DFT results

Formula  Space group  Method  Remark  Result
LiLa4CoO8  C2/m  r²SCAN+U  -  total spin moment 0.00 μB per formula unit
Ti3ZnB4  P-6m2  r²SCAN  -  net moment per formula unit 0.00 μB
MgZn2P2  P-3m1  r²SCAN  -  net moment 0.00 μB/formula unit
CsAgHg2I6  P21  r²SCAN+rVV10  -  magnetic moment 0.00 μB per formula unit
Ti3NbC4  I4/mmm  r²SCAN  -  magnetic moment 0.00 μB/formula unit
VAg4  C2/m  BLYP  -  total magnetic moment 0.00 μB per formula unit
RuSi2  Cmce  r²SCAN  -  total magnetic moment 0.00 μB/formula unit
Ac6NiI10  P-1  r²SCAN+rVV10  -  magnetic moment 0.00 μB per formula unit
Ta3OsB3  Cmcm  GGA-PBE  -  total magnetic moment per formula unit 0.00 μB
Cu3Ta22S36  Cm  r²SCAN  -  total magnetic moment per formula unit 0.00 μB
K2Ba2ZrTiTa2O12  R-3m  r²SCAN  -  magnetic moment 0.00 μB per formula unit
hexagonal cadmium monosulfide  -  r²SCAN+rVV10  -  total spin moment per formula unit 0.00 μB
digallium trisulfide  Imm2  r²SCAN  -  magnetic moment 0.00 μB per formula unit
SmRh2  Fd-3m  BLYP  4f moments left out  magnetic moment 0.00 μB/formula unit
RhCo  R-3m  r²SCAN  another spin order may be lower  magnetic moment per formula unit 2.77 μB
Sr2VSO6  P-1  r²SCAN  -  magnetic moment 0.00 μB/formula unit
Cr5Po2Te6  P-3m1  r²SCAN  -  net moment per formula unit 14.50 μB
CdSc2O4  Fd-3m  r²SCAN  -  total magnetic moment 0.00 μB per formula unit
Co2NbGa  Fm-3m  r²SCAN  -  net magnetic moment 2.0 μB/formula unit
Pm16CrSe7O48  P-1  r²SCAN  4f moments left out  net magnetic moment 0.00 μB/formula unit
Mn3FeGa4  P4/mmm  r²SCAN  the magnetic order is undecided  total magnetic moment per formula unit 0.76 μB
Ca5SnSb2  I4/mcm  GGA-PBEsol  -  magnetic moment 0.00 μB/formula unit
KMn2P2  I4/mmm  r²SCAN+rVV10  -  net magnetic moment per f.u. 0.00 Bohr magnetons
Sr3Fe2SiO8  Pmc21  r²SCAN+U  -  net magnetic moment 0.00 μB per formula unit
Th7Rh3  P63mc  r²SCAN  -  total magnetic moment per formula unit 0.00 μB
BaPt2SnBi  P21/m  r²SCAN+rVV10  -  total magnetic moment 0.00 μB per formula unit
MgFeO2  C2/c  r²SCAN+U  -  net magnetic moment 0.00 μB per formula unit
Ti2W2AgCu5  P4mm  BLYP  -  total spin moment per formula unit 0.01 μB
perovskite cupric selenite  Pnma  r²SCAN  -  total magnetic moment 1.0 μB/formula unit
ZrTa2O7  C2/c  r²SCAN  -  magnetic moment 0.00 μB/formula unit
Fe4InAl3  Pmmm  GGA-PBEsol  another spin order may be lower  net magnetic moment 2.87 μB/formula unit
Zr4TiCrN6  C2/m  HSE  another spin order may be lower  total magnetic moment 2.14 μB per formula unit